crystal	space group	theory	remark	formation energy [eV per atom]
Hg4SSeTe2	P-42m	PBEsol+D3	-	-0.16
FS$_{4}$Ti$_{3}$	C2/m	r2SCAN+rVV10	-	-1.96
La2Ge	I4/mmm	r2SCAN meta-GGA	-	-0.73
Co3InGe2	P6/mmm	r2SCAN meta-GGA	-	-0.06
Be$_{3}$Mn$_{2}$Zr	P6/mmm	r2SCAN meta-GGA	-	-0.11
C$_{3}$Ca$_{2}$	C2/m	r2SCAN+SOC	doubtful: it includes the strain energy of another functional's geometry	-0.35
MoPdRh$_{7}$	Imm2	DFT (PBEsol)	-	-0.12
Ca$_{5}$Ga$_{4}$Ge	P4/mmm	r2SCAN+rVV10	-	-0.50
AlCuInLiS$_{4}$	I$\bar{4}$	vdW-DF2	-	-1.10
Ge$_{5}$Hf$_{4}$V$_{2}$	Ibam	r2SCAN meta-GGA	-	-0.66
BaIrSr$_{2}$	Cm	r2SCAN+rVV10	-	-0.12
CaPtGe	Pnma	r2SCAN meta-GGA	-	-0.98
CdGeO3 ilmenite	R-3	r2SCAN meta-GGA	-	-1.63
ordered Hg$_{0.75}$Cd$_{0.25}$S	Pmn2$_{1}$	r2SCAN+rVV10	-	-0.34
NbO$_{6}$TeTl	Ima2	r2SCAN meta-GGA	-	-1.80
MnFe2Co3	P4/mmm	r2SCAN meta-GGA	-	-0.23